Calculations on cubic HfZr₃N (space group Pm-3m, No. 221) with PET-OMAD-S (machine-learned potential) yield a longitudinal speed of sound in a polycrystal of 4.915 km/s, a transverse speed of sound in a polycrystal of 2.528 km/s and an elastic Debye temperature of 320.3 K.
With PBEsol, we obtain for tetragonal RuIrGa₂ (space group P4/mmm, No. 123) a longitudinal speed of sound in a polycrystal of 5.353 km/s, a transverse speed of sound in a polycrystal of 2.825 km/s and an elastic Debye temperature of 394.6 K.
Calculations on orthorhombic WVSiGe₃ (space group Amm2, No. 38) with PBEsol yield a longitudinal speed of sound in a polycrystal of 6.280 km/s, a transverse speed of sound in a polycrystal of 3.906 km/s and an elastic Debye temperature of 529.2 K.
With SevenNet-0 (machine-learned potential), we obtain for cubic MgZr₃N (space group Pm-3m, No. 221) a longitudinal speed of sound in a polycrystal of 6.454 km/s, a transverse speed of sound in a polycrystal of 3.375 km/s and an elastic Debye temperature of 420.8 K.
With PBEsol, we obtain for monoclinic Ga₂AlP₂N (space group Cm, No. 8) a longitudinal speed of sound in a polycrystal of 6.796 km/s, a transverse speed of sound in a polycrystal of 3.863 km/s and an elastic Debye temperature of 499.8 K.
With r2SCAN, we obtain for tetragonal NiPd₂Fe (space group P4/mmm, No. 123) a longitudinal speed of sound in a polycrystal of 5.393 km/s, a transverse speed of sound in a polycrystal of 2.784 km/s and an elastic Debye temperature of 392.0 K.
Calculations on cubic Ba₃SiO (space group Pm-3m, No. 221) with PBEsol yield a longitudinal speed of sound in a polycrystal of 3.998 km/s, a transverse speed of sound in a polycrystal of 2.358 km/s and an elastic Debye temperature of 250.0 K.
With PET-OMat-S (machine-learned potential), we obtain for cubic Ta₂MnFe (space group Fm-3m, No. 225) a longitudinal speed of sound in a polycrystal of 4.771 km/s, a transverse speed of sound in a polycrystal of 2.357 km/s and an elastic Debye temperature of 324.1 K.
Calculations on cubic ordered Mg₀.₂₅Hg₀.₇₅Te (space group P-43m, No. 215) with BEEF-vdW yield a longitudinal speed of sound in a polycrystal of 2.677 km/s, a transverse speed of sound in a polycrystal of 1.334 km/s and an elastic Debye temperature of 133.2 K.
Calculations on K2LiAlH6 (space group Fm-3m) with PBEsol yield a longitudinal speed of sound in a polycrystal of 6.362 km/s, a transverse speed of sound in a polycrystal of 4.022 km/s and an elastic Debye temperature of 584.1 K.
Calculations on tetragonal CuCo₃Al₂ (space group P4/mmm, No. 123) with r2SCAN (remark: doubtful: it relaxed to a cell whose proportions differ from the given one's by over 8%) yield a longitudinal speed of sound in a polycrystal of 6.435 km/s, a transverse speed of sound in a polycrystal of 3.689 km/s and an elastic Debye temperature of 537.9 K.
With SevenNet-0 (machine-learned potential), we obtain for Ca3InO (space group Pm-3m) a longitudinal speed of sound in a polycrystal of 5.039 km/s, a transverse speed of sound in a polycrystal of 2.890 km/s and an elastic Debye temperature of 335.7 K.